First-principles data

InSe2 [No. 12], 2D slab, 1L; HSE06+D3; cleavage energy 0.23 J m⁻²
Y2CI2 [P-3m1], sheet, 2 layers; r²SCAN+D3(BJ); cleavage energy 0.28 J m⁻²
HgTeSe2 [No. 12], 2D slab, 1L; HSE06+D3; cleavage energy 0.37 J m⁻²
tin selenide (SnSe) [No. 11], 2D slab, N = 4 layers; rVV10 (remark: doubtful: the cells may differ in a second way, such as a distortion that only some of them made, so their differences needn't come from the stated change); cleavage energy 0.49 J m⁻²